DFT results

Within HSE06 hybrid DFT, Ni$_{4}$Ti$_{2}$HfSb$_{4}$ (Ama2) is found to have a cell volume of 813.4 Å³ and a number of formula units Z of 4. Ni3Ga2Ge (P-3m1) was studied in r2SCAN meta-GGA, where its cell volume equals 72.42 Å³ and its number of formula units Z equals 1. Si$_{4}$As$_{3}$NO$_{2}$ (P1) was studied in DFT-LDA, where its cell volume equals 173.1 Å³, its number of atoms in the cell equals 10 and its volume per atom equals 17.31 Å³. Within r2SCAN meta-GGA, Ga$_{2}$Na$_{5}$K$_{5}$O$_{8}$ (P2$_{1}$) is found to have a cell volume (40 atoms) of 640.8 Å³. Rh2O3(III)-type indium oxide was studied in r2SCAN+rVV10, where its cell volume equals 496.8 Å³, its number of atoms in the cell equals 40 and its volume per atom equals 12.42 Å³. ordered Hf$_{0.75}$Ti$_{0.25}$O$_{2}$ (I$\bar{4}$2m) was studied in r2SCAN meta-GGA, where its cell volume equals 261.4 Å³ and its number of atoms in the cell equals 24. Within r2SCAN meta-GGA, Be$_{3}$Sc$_{2}$GdSi$_{3}$ (P$\bar{6}$m2) is found to have a cell volume (9 atoms) of 144.4 Å³ and a volume per atom of 16.04 Å³. CaIn2 (P63/mmc) was studied in r2SCAN+rVV10, where its cell volume (6 atoms) equals 159.4 Å³. Within r2SCAN meta-GGA, Fe$_{2}$Lu$_{3}$Ge$_{7}$ (Cmmm) is found to have a cell volume of 427.2 Å³, a number of atoms in the cell of 24 and a volume per atom of 17.80 Å³. Within r2SCAN meta-GGA, LuTlCs$_{2}$F$_{6}$ (P2$_{1}$/c) is found to have a cell volume (20 atoms) of 435.6 Å³ and a volume per atom of 21.78 Å³. wolframite-type scandium tantalate (P2/c) was studied in DFT-LDA, where its cell volume (12 atoms) equals 135.9 Å³ and its volume per atom equals 11.33 Å³. Within PET-OMAD-S (machine-learned potential), ZnBeTe$_{2}$ (P$\bar{4}$m2) is found to have a cell volume (4 atoms) of 99.85 Å³. Sn$_{4}$SiGeN$_{8}$ (Pm) was studied in PET-OMAD-S (machine-learned potential), where its cell volume equals 206.7 Å³ and its number of formula units Z equals 1. delafossite CuInO2 (R-3m) was studied in revPBE, where its cell volume (hexagonal axes, Z = 3) equals 174.6 Å³. Within r2SCAN+U, U$_{4}$Rb$_{3}$O$_{12}$ (P4mm) is found to have a cell volume (Z = 1) of 317.5 Å³. Within DFT (PBEsol), Bi$_{4}$AlIn$_{3}$ (P$\bar{4}$3m) is found to have a cell volume of 290.8 Å³ and a number of formula units Z of 1.